Computed values

* Y2S3 (P-3m1): LDA+SOC elastic modulus C33 91.18 GPa, elastic modulus C44 47.67 GPa, Hill-averaged Poisson ratio 0.379, polycrystalline longitudinal sound velocity 5.021 km s⁻¹, v_t (polycrystal) 2.217 km s⁻¹, Θ_D (elastic) 266.1 K
* tetragonal zircon BiVO4 (I41/amd): r²SCAN elastic modulus C33 288 GPa, elastic modulus C44 38.0 GPa, elastic modulus C66 9.6 GPa
* tetragonal Al3PtIr2 (P4/mmm), on the lattice of Co2PtAl3: r²SCAN elastic modulus C33 433.3 GPa, elastic modulus C44 183.2 GPa, Hill-averaged Poisson ratio 0.328, polycrystalline longitudinal sound velocity 6.266 km s⁻¹, v_t (polycrystal) 3.173 km s⁻¹, Θ_D (elastic) 458.7 K
* Zr2Co2Ag (P4/mbm): GGA-PBEsol elastic modulus C33 189.4 GPa, elastic modulus C44 63.65 GPa, Hill-averaged Poisson ratio 0.345, polycrystalline longitudinal sound velocity 5.117 km s⁻¹, v_t (polycrystal) 2.491 km s⁻¹, Θ_D (elastic) 332.2 K
* rhombohedral AlCuSr2 (R3m): GGA-PBEsol elastic modulus C33 22.56 GPa, elastic modulus C44 5.63 GPa, unscreened plasma energy averaged over polarisation directions 3.331 eV, basal-plane Drude plasma energy ħω_p 3.426 eV, intraband plasma frequency ω_p (E ∥ c) 3.132 eV, ρ_0λ averaged over transport directions 19.08 10⁻¹⁶ Ω m²
* cubic gadolinium hexaboride (Pm-3m): RPBE elastic modulus C33 444 GPa, elastic modulus C44 49.5 GPa, elastic modulus C66 49.5 GPa [lab value: C44 = 42 GPa (single crystal, 200 K, ultrasonic)]
* rhombohedral Li2RbSbCl6 (R-3): GGA-PBEsol elastic modulus C33 23.75 GPa, elastic modulus C44 5.18 GPa, Hill-averaged Poisson ratio 0.284, polycrystalline longitudinal sound velocity 3.190 km s⁻¹, v_t (polycrystal) 1.752 km s⁻¹, Θ_D (elastic) 190.1 K
* orthorhombic Re2P (Pnma): RPBE elastic modulus C33 482 GPa, elastic modulus C44 203 GPa, elastic modulus C66 172 GPa